hybrid DFT (HSE06) gives CuCl2·2H2O (Pmna, No. 53) a size of the largest magnetic moment inside any copper atomic sphere of 0.75 μ_B. hybrid DFT (HSE06) predicts that Ba2PdIr3O12 (R-3m, No. 166) has a size of the largest magnetic moment inside any iridium atomic sphere of 0.75 μ_B and a size of the largest magnetic moment inside any oxygen atomic sphere of 0.16 μ_B. hybrid DFT (HSE06) gives Li3Co3MnO8 (C2/m, No. 12) a size of the largest magnetic moment inside any manganese atomic sphere of 2.66 μ_B. hybrid DFT (HSE06) predicts that BiUTiO6 (P-31c, No. 163) has a size of the largest magnetic moment inside any uranium atomic sphere of 0.88 μ_B. hybrid DFT (HSE06) predicts that AuSb2O6 (P21/c, No. 14) has a size of the largest magnetic moment inside any gold atomic sphere of 0.53 μ_B. hybrid DFT (HSE06) predicts that Ce2ON (R-3m, No. 166) has a size of the largest magnetic moment inside any cerium atomic sphere of 0.92 μ_B. hybrid DFT (HSE06) predicts that K3SrMn2Cl9 (P-3m1, No. 164) has a size of the largest magnetic moment inside any manganese atomic sphere of 4.44 μ_B. hybrid DFT (HSE06) gives Sr2FePaO6 (Fm-3m, No. 225) a size of the largest magnetic moment inside any iron atomic sphere of 4.05 μ_B. hybrid DFT (HSE06) gives Mg30ZnNiO32 (P4/mmm) a size of the largest magnetic moment inside any nickel atomic sphere of 1.71 μ_B. hybrid DFT (HSE06) predicts that Ag3Sb4F24 (I-43d, No. 220) has a size of the largest magnetic moment inside any silver atomic sphere of 0.26 μ_B. hybrid DFT (HSE06) gives TlCuCoCl5 (P1, No. 1) a size of the largest magnetic moment inside any cobalt atomic sphere of 2.59 μ_B, a size of the largest magnetic moment inside any copper atomic sphere of 0.66 μ_B and a size of the largest magnetic moment inside any chlorine atomic sphere of 0.13 μ_B. hybrid DFT (HSE06) predicts that MgNiO2 (R-3m, No. 166) has a size of the largest magnetic moment inside any nickel atomic sphere of 1.71 μ_B and a size of the largest magnetic moment inside any oxygen atomic sphere of 0.13 μ_B.